Simulation summary

1. Ba2Bi2LiAgS2Se4 in Amm2: SCAN (remark: doubtful: it includes the strain energy of another functional's geometry) energy of mixing from BaBiLiSSe2 and BaBiAgSSe2 in the Cmcm structure -1.372 meV/atom